DFT results

tetragonal B₈Ge₂Y₅ (P4/mbm, #127) was studied in r2SCAN meta-GGA, where its V_zz at the Ge nucleus equals -9.92 ×10²¹ V/m², its quadrupole asymmetry parameter for germanium equals 0.67, its absolute value of the nuclear quadrupole coupling constant of germanium equals 47.0 MHz and its highest zero-field quadrupole resonance frequency of the Ge nuclei equals 7.54 MHz. tetragonal Sr-Mg-Au-Zn compound Sr₂Mg₄Au₃Zn (P-4m2, #115) was studied in r2SCAN meta-GGA, where its ΔH_f equals -0.50 eV/atom. Ba2AgZn4Si3 (P-4m2) was studied in r2SCAN meta-GGA, where its absorption cross section per unit volume of a small sphere in water from 400 to 700 nm equals 12 μm²/μm³ and its absorption cross section per unit volume of a small sphere in water from 700 to 1350 nm equals 5.6 μm²/μm³. Within DFT (PBEsol), cubic Rh-In compound Rh₇In (Fm-3m, #225) is found to have a softest optical mode frequency at q = 0 (negative if unstable) of 101.3 cm^-1. cubic sodium gold titanium sulfide (NaAu₃TiS₄) (P-43m, #215) was studied in LAK, where its m_h* (harmonic average over directions) equals 0.522 m_e. hexagonal Li-Pt-Pb compound LiPtPb (P6₃/mmc, #194) was studied in a learned potential, on a structure that the potential relaxed and DFT didn't, where its volume of the MLFF-optimized structure without DFT optimization equals 18.14 Å³ per atom, its E_f (MLIP energy and geometry, not DFT-relaxed) equals -0.357 eV/atom and its ML-potential decomposition energy (negative if stable, structure relaxed by the potential and not by DFT) equals 17 meV atom⁻¹. Within r2SCAN meta-GGA, tetragonal rubidium silver fluoride (Rb₄Ag₃F₁₀) (I4/mmm, #139) is found to have a μ_0M of 0.026 T and a spin polarisation P(E_F) of -10 %. Within r2SCAN meta-GGA, trigonal lithium terbium arsenide (Li₃TbAs₂) (P-3m1, #164) is found to have a V/N of 17.5 Å³ per atom. Within r2SCAN meta-GGA, orthorhombic Sr-Ca-Ga compound SrCa₂Ga₃ (Cmmm, #65) is found to have a ΔH_f of -0.43 eV/atom. tetragonal Bi₂ClNdO₄ (P4/mmm, #123) (at 600 kelvin) was studied in r2SCAN meta-GGA, where its lattice thermal conductivity equals 2.7 W m⁻¹ K⁻¹, its k_L (no isotope scattering) equals 2.7 W m⁻¹ K⁻¹, its phonon thermal conductivity for a grain size of 100 nm equals 2.4 W m⁻¹ K⁻¹, its lattice thermal diffusivity α_L equals 1.2 mm²/s, its isochoric volumetric heat capacity equals 2.27 MJ/(m³ K) and its heat-capacity-weighted mean anharmonic linewidth relative to frequency (%) equals 7.5. Within r²SCAN+rVV10, orthorhombic rubidium cadmium chloride (RbCdCl₃) (Pnma, #62) is found to have a B_0 of 25 GPa. Within r2SCAN meta-GGA, Cd3IrO6 (R-3) is found to have a D_calc of 8.04 g/cm3, an energy above the convex hull of competing phases of 57 meV atom⁻¹ and a crystal binding energy relative to isolated atoms of 3.76 eV/atom. AsCNb₂ MAX phase was studied in r²SCAN+rVV10 (remark: the same as without the splitting, since it is a metal in r²SCAN+rVV10), where its maximum phonon frequency at Γ with the non-analytical term correction equals 606 cm^-1. orthorhombic AsCCr₃ (Cmcm, #63) was studied in r2SCAN meta-GGA, where its density of states at the Fermi level equals 0.31 per eV per atom. Cr3Al2Ga2 (Cmmm) was studied in r2SCAN meta-GGA (remark: doubtful: it includes the strain energy of another functional's geometry), where its ΔH_f equals 0.04 eV/atom. Within r²SCAN+D3(BJ), hexagonal Mo₂NbSe₄Te₂ (P-6m2, #187) (+0.8% [11-20] uniaxial strain) is found to have a calculated E_gap of 0.00 eV. cubic francium nickel hydride (Fr₂NiH₆) (Fm-3m, #225) was studied in r²SCAN + SOC, where its valence-band spin-orbit splitting Δ_SO equals 0.094 eV, its spin splitting ΔE_VB equals 0.00 meV, its valence-band spin-splitting coefficient α equals 0.00 eV Å, its CB spin splitting equals 0.00 meV and its SOC-induced spin-splitting parameter α (conduction band) equals 0.00 eV Å. orthorhombic titanium vanadium boride (TiVB₂) (Amm2, #38) was studied in r2SCAN meta-GGA (remark: metallic, and in good metals electrons carry most of the heat), where its electronic part of the thermal conductivity at room temperature derived from the electrical resistivity via the W–F law equals 53 W m⁻¹ K⁻¹, its Pugh ratio (K/G) equals 1.15, its speed of longitudinal sound waves equals 10.2 km/s, its v_t equals 6.47 km/s, its average speed of sound equals 7.11 km/s, its Debye temperature (Θ_D) equals 992 K and its κ_L,min equals 2.8 W m⁻¹ K⁻¹. Within r²SCAN+rVV10, hexagonal potassium copper arsenide (K₅CuAs₂) (P6₃/mmc, #194) is found to have an energy above the hull (EAH) of 0.0 meV atom⁻¹, a crystal binding energy relative to isolated atoms of 2.32 eV/atom and a D_calc of 2.60 g/cm3. Electrons in Rb6AlSb3 (P21/m) was studied in r²SCAN + SOC (remark: The undoped crystal's own electrons and holes change the coefficient by 10 μV/K or more up to 10¹⁸ per cm³ at 900 K, and the second set's often at heavier doping and lower temperature too. Those values hang on the gap, and on giving electrons and holes the same relaxation time. r2SCAN usually makes a gap too narrow. HSE06 gives these bands a gap of 0.89 eV), where its thermopower S with 1e+18 carriers/cm³ at 600 K equals -426 μV K⁻¹, its thermopower S with 1e+19 carriers/cm³ at 600 K equals -240 μV K⁻¹, its thermopower S with 1e+20 carriers/cm³ at 600 K equals -118 μV K⁻¹ and its thermopower S with 1e+21 carriers/cm³ at 600 K equals -39 μV K⁻¹. Within r2SCAN meta-GGA, AcCmN2 (R-3m) is found to have an α_s (opaque sample) of 73 %, a light transmittance τ_v of a 10 nm layer of 59 %, a width of the photon-energy range with hyperbolic dispersion of 0.00 eV and an average imaginary part of the interband relative permittivity (800–2500 nm) of 7.2. Substitutional arsenic on the selenium site (AsSe) in orthorhombic S₆Se₂TaW₃ (Pmm2, #25) (1 out of 4) was studied in HSE06+D3(BJ), where its D(E) averaged from about 0.4 eV below to about 0.4 eV above E_F equals 0.169 states/eV per atom. Within r2SCAN meta-GGA, Y8RuAl3 (P63mc) is found to have a mean Bader atomic volume of yttrium of 19.6 Å^3, a mean Bader atomic volume of ruthenium of 39.4 Å^3 and a mean Bader atomic volume of aluminum of 40.3 Å^3. S on Cd's site in CdBeS2 (Pna21) (in the growth that favours it most) was studied in r²SCAN with HSE06 band edges, where its ΔH_f (E_F = E_VBM + E_g/2) equals 2.08 eV.